DFT results

At the DFT-r2SCAN level, InLaSrO4 (space group I4mm, #107) shows a unit cell volume (14 atoms) of 214.7 Å³. At the DFT-r2SCAN level, La4PtAgAu2 (space group R-3m) shows a unit cell volume (hexagonal axes, 24 atoms) of 634.1 Å³.